Simulation summary

Formula; Symmetry; Case; Theory; Result
orthorhombic Cs2MnBr4; #62; (001) surface, top layer Cs, then 2 Br, from the bulk band edges; HSE06 hybrid DFT; surface electron affinity (EA) 1.4 eV
SrCu3O4; Cmmm; -; r2SCAN meta-GGA; calculated E_gap 0.7 eV
tetragonal Ba2SrGa2O6; #139; -; r2SCAN meta-GGA; "principal component of the electric field gradient at the barium site 0.25 ×10²¹ V/m²; EFG asymmetry parameter η at the Ba site 0.00; Ba quadrupolar coupling constant CQ (absolute value) 1.44 MHz; max. NQR freq. (Ba) 0.719 MHz; principal component of the electric field gradient at the strontium site -7.02 ×10²¹ V/m²; EFG asymmetry parameter η at the Sr site 0.00"
tetragonal YSc2Ga; #123; -; r2SCAN meta-GGA; "nearest-neighbour Sc–Ga distance 2.91 Å; shortest Y–Y distance 3.34 Å"
triclinic Zn2(SO3)(SO4); #2; -; r2SCAN meta-GGA; "high-frequency edge of the phonon DOS 1306 cm^-1; frequency of the highest longitudinal optical (LO) mode at the Γ point 1306 cm^-1; phonon band centre 448 cm^-1; ΘD from the first moment of the phonon DOS 860 K; width of the widest forbidden frequency range between phonon bands 118 cm^-1; zero-point energy (ZPE) 83.4 meV/atom"
orthorhombic CoB; #62; +4.5% shear strain between [001] and [010]; MACE-MPA-0 (machine-learned potential); lowest zone-center optical phonon frequency (negative if imaginary) 170.6 cm^-1
Y4BiAs2Se; P2/m; -; r2SCAN+rVV10; mean atomic volume 26 Å^3/atom
monoclinic ScHfTa2C4; #10; -; r2SCAN meta-GGA; "elastic stiffness C44 218 GPa; elastic stiffness C55 219 GPa; elastic stiffness C66 212 GPa; elastic stiffness C15 -17.7 GPa; elastic stiffness C25 16.0 GPa; elastic stiffness C35 -1.7 GPa"